NiCu$_2$Al in R3m, (11-20) facet, 7.9 Å thick film / N12 / calculated band gap: 0.0 eV
Mn$_8$CN in Fm-3m / SevenNet-l3i5 (machine-learned potential) / bulk modulus: 129 GPa
CdCu2O3 in Pmmn / HSE03 (remark: doubtful: a missing or small moment may come from starting with too little spin, or none) / density of states within about 0.4 eV of the Fermi level: 0.225 states/eV per atom
Ca$_2$YAl in P4mm / DFT (r2SCAN) / absorption of a small sphere in water (400 to 700 nm): 35 μm²/μm³ / absorption of a small sphere in water (700 to 1350 nm): 6.0 μm²/μm³
Li2MnRuO6 in C2 / r2SCAN+U / mean Bader basin volume (Li): 3.1 Å³ / mean Bader basin volume (Mn): 6.6 Å³ / mean Bader basin volume (Ru): 9.4 Å³ / mean Bader basin volume (O): 13.6 Å³
CaSb2Te4 in R-3m / r2SCAN with independent particles and HSE06's gap, at long wavelengths / long-wave birefringence by independent particles: 0.431 / long-wave refractive index by independent particles: 4.60
CrMn$_2$GaN in P4/mmm / DFT (r2SCAN) / log moment slope with log volume: 0.94 / hydrostatic bulk modulus: 122 GPa
NbCrMo4 in Cmmm / DFT (PBEsol) / volume: 15 Å³/atom
sillenite-type Bi$_{12}$SiO$_{20}$, $\mathrm{As_{Si}}$ center / r2SCAN with HSE06 band edges / transition level above valence band (+1/-1): 2.96 eV
Na2ZnS2 in Ibam, holes / r2SCAN with spin–orbit coupling / Seebeck coefficient at 900 K (doping 1e+18 per cm³): 790 μV/K / Seebeck coefficient at 900 K (doping 1e+19 per cm³): 592 μV/K / Seebeck coefficient at 900 K (doping 1e+20 per cm³): 395 μV/K / Seebeck coefficient at 900 K (doping 1e+21 per cm³): 204 μV/K
AlTe in C2/m, at 300 kelvin / r2SCAN+rVV10 / median speed (heat carriers along the best direction): 1.4 km/s / median lifetime (heat carriers along the best direction): 28 ps
TaIn$_2$F$_8$ in C2/m / rVV10 / lowest optical phonon at the zone centre (negative if imaginary): -128.9 cm⁻¹